Simulation summary

Calculations on ordered CuGaS0.5Se1.5 (#5) with PET-OMat-S (machine-learned potential) yield a conventional cell volume (16 atoms) of 346.8 Å³.
Calculations on CsLaTe2 (#160) with DFT (PBEsol) yield a unit cell volume (hexagonal axes, 12 atoms) of 501.8 Å³.
Calculations on LaNiIrGe2 (#119) with DFT (r2SCAN) yield a unit cell volume (Z = 2) of 182.0 Å³.
Calculations on CaCd2PdPt (#63) with DFT (r2SCAN) yield a unit-cell volume of 429.5 Å³ and a number of formula units Z of 4.
Calculations on Na2BaS2 (I4/mmm) with DFT (PBEsol) yield a conventional cell volume of 240.0 Å³, a number of atoms in the cell of 10 and a volume per atom of 24.00 Å³.
With r2SCAN+rVV10, we obtain for Li5Hg2Bi5 (#107) a unit cell volume (Z = 2) of 563.0 Å³ and a volume per atom of 23.46 Å³.
Calculations on HgSn9Se18 (#166) with r2SCAN+rVV10 yield a unit-cell volume (hexagonal axes, 84 atoms) of 2274 Å³ and a volume per atom of 27.07 Å³.
Calculations on Pt6Ge2Si (#174) with DFT (PBEsol) yield a volume of the unit cell (Z = 1) of 134.7 Å³.
Calculations on Hf2CS MAX phase (P63/mmc) with WC yield a volume of the conventional unit cell (8 atoms) of 116.8 Å³ and a volume per atom of 14.60 Å³.
Calculations on Pb3Si2C3 (#156) with DFT (LDA) yield a unit-cell volume (Z = 1) of 133.7 Å³.
Calculations on Pb2HfTiO6 (#123) with DFT (r2SCAN) yield a cell volume V of 131.9 Å³ and a number of formula units Z of 1.
Calculations on Ba2SrSnN (#63) with r2SCAN+rVV10 yield a volume of the conventional unit cell of 646.2 Å³, a number of formula units Z of 4 and a volume per atom of 32.31 Å³.
With r2SCAN+rVV10, we obtain for KLa5Te8 (#82) a cell volume V of 921.2 Å³ and a number of formula units Z of 2.
With rVV10, we obtain for Ti2SnAsTe2 (#115) a unit-cell volume (6 atoms) of 133.0 Å³.
Calculations on TlAgPb2Te2 (#156) with r2SCAN+rVV10 yield a unit cell volume of 220.7 Å³, a number of atoms in the cell of 6 and a volume per atom of 36.79 Å³.
Calculations on TaNb (Cmmm) with DFT (r2SCAN) yield a unit-cell volume of 1111 Å³, a number of formula units Z of 30 and a volume per atom of 18.51 Å³.
Calculations on Mg3O2Se (#139) with r2SCAN+rVV10 yield a conventional cell volume of 1980 Å³, a number of atoms in the cell of 144 and a volume per atom of 13.75 Å³.
Calculations on CoNi4Cu2 (C2/m) with DFT (r2SCAN) yield a unit cell volume of 151.1 Å³, a number of atoms in the cell of 14 and a volume per atom of 10.80 Å³.
Calculations on PdAg (#187) with PET-OMAD-S (machine-learned potential) yield a unit-cell volume of 30.99 Å³ and a number of atoms in the cell of 2.
Calculations on MnSiO3 (#148) with r2SCAN+U+rVV10 yield a volume of the unit cell (hexagonal axes, 30 atoms) of 283.5 Å³.
Calculations on CoIrSi4 (#123) with optB88-vdW yield a unit-cell volume of 87.57 Å³ and a number of formula units Z of 1.
With DFT (r2SCAN), we obtain for Pb2SnSe3 (Cmmm) a unit cell volume of 690.4 Å³ and a number of atoms in the cell of 24.
With rev-vdW-DF2, we obtain for ScCu4Ga (#216) a unit cell volume (Z = 4) of 331.0 Å³ and a volume per atom of 13.79 Å³.
Calculations on Sr2Pt2Ge (#43) with DFT (r2SCAN) yield a volume of the conventional unit cell (40 atoms) of 947.2 Å³.